{"formula": "monoclinic Al2Se4O11", "sg": "Pc", "xc": "DFT (r2SCAN)", "modulus of elasticity in shear [GPa]": 41.6, "Young modulus [GPa]": 105, "Poisson's ratio": 0.26, "ρ_calc [g cm⁻³]": 4.00, "hydrostatic bulk modulus [GPa]": 73.0, "universal elastic anisotropy index": 0.41}
{"formula": "tetragonal barium zinc arsenide (BaZnAs2)", "sg": "I4/mmm", "xc": "r2SCAN+rVV10", "modulus of elasticity in shear [GPa]": 36.5, "Young modulus [GPa]": 89.9, "Poisson's ratio": 0.23, "ρ_calc [g cm⁻³]": 5.96, "hydrostatic bulk modulus [GPa]": 55.6, "universal elastic anisotropy index": 0.12}
{"formula": "inverse perovskite InSc3N", "xc": "DFT (r2SCAN)", "modulus of elasticity in shear [GPa]": 89, "Young modulus [GPa]": 212}
{"formula": "Cs2S", "sg": "P63/mmc", "xc": "r2SCAN+rVV10", "modulus of elasticity in shear [GPa]": 4, "Young modulus [GPa]": 11}
{"formula": "PdAlO2", "sg": "R-3m", "xc": "DFT (r2SCAN)", "modulus of elasticity in shear [GPa]": 103, "Young modulus [GPa]": 265, "Poisson's ratio": 0.29, "ρ_calc [g cm⁻³]": 6.63, "hydrostatic bulk modulus [GPa]": 202, "universal elastic anisotropy index": 2.0}
{"formula": "LiSnS2", "sg": "R-3m", "xc": "r2SCAN+rVV10", "modulus of elasticity in shear [GPa]": 33.8, "Young modulus [GPa]": 84}
{"formula": "tetragonal radium gallium aluminum selenide (RaGaAlSe4)", "sg": "P4/nbm", "xc": "r2SCAN+rVV10", "modulus of elasticity in shear [GPa]": 16, "Young modulus [GPa]": 42}
{"formula": "monoclinic calcium hafnium zirconium nitride (Ca3HfZr2N6)", "sg": "C2/m", "xc": "DFT (r2SCAN)", "modulus of elasticity in shear [GPa]": 136, "Young modulus [GPa]": 325, "Poisson's ratio": 0.19, "ρ_calc [g cm⁻³]": 5.93, "hydrostatic bulk modulus [GPa]": 177, "universal elastic anisotropy index": 0.07}
{"formula": "Li2Sr3Ge3", "sg": "Cmcm", "xc": "r2SCAN+rVV10", "modulus of elasticity in shear [GPa]": 23, "Young modulus [GPa]": 58}
{"formula": "orthorhombic yttrium cobalt germanide (YCoGe)", "sg": "Pnma", "xc": "DFT (r2SCAN)", "modulus of elasticity in shear [GPa]": 66.1, "Young modulus [GPa]": 161, "Poisson's ratio": 0.21, "ρ_calc [g cm⁻³]": 6.83, "hydrostatic bulk modulus [GPa]": 92.8, "universal elastic anisotropy index": 0.44}
{"formula": "ScMgInAl", "sg": "Pmmm", "xc": "DFT (r2SCAN)", "modulus of elasticity in shear [GPa]": 55.6, "Young modulus [GPa]": 132, "Poisson's ratio": 0.19, "ρ_calc [g cm⁻³]": 4.34, "hydrostatic bulk modulus [GPa]": 70.0, "universal elastic anisotropy index": 0.10}
{"formula": "cubic zirconium arsenide (ZrAs)", "sg": "Fm-3m", "xc": "DFT (r2SCAN)", "modulus of elasticity in shear [GPa]": 68, "Young modulus [GPa]": 172}
{"formula": "Ti6CoAs2", "sg": "P-62m", "xc": "DFT (r2SCAN)", "modulus of elasticity in shear [GPa]": 86.1, "Young modulus [GPa]": 216, "Poisson's ratio": 0.25, "ρ_calc [g cm⁻³]": 5.91, "hydrostatic bulk modulus [GPa]": 145, "universal elastic anisotropy index": 0.16}
{"formula": "monoclinic calcium silver bismuth selenide (Ca2AgBiSe4)", "sg": "P2/m", "xc": "r2SCAN+rVV10", "modulus of elasticity in shear [GPa]": 28.1, "Young modulus [GPa]": 72.8, "Poisson's ratio": 0.29, "ρ_calc [g cm⁻³]": 5.83, "hydrostatic bulk modulus [GPa]": 58.6, "universal elastic anisotropy index": 0.42}
{"formula": "Sr2CrSnO6", "sg": "P4/mmm", "xc": "r2SCAN+U", "modulus of elasticity in shear [GPa]": 48.2, "Young modulus [GPa]": 132, "Poisson's ratio": 0.37, "ρ_calc [g cm⁻³]": 5.95, "hydrostatic bulk modulus [GPa]": 175, "universal elastic anisotropy index": 37}
{"formula": "trigonal manganese aluminum iridium oxide (MnAlIrO6)", "sg": "P-31c", "xc": "r2SCAN+U", "modulus of elasticity in shear [GPa]": 106, "Young modulus [GPa]": 261, "Poisson's ratio": 0.23, "ρ_calc [g cm⁻³]": 7.16, "hydrostatic bulk modulus [GPa]": 160, "universal elastic anisotropy index": 0.53}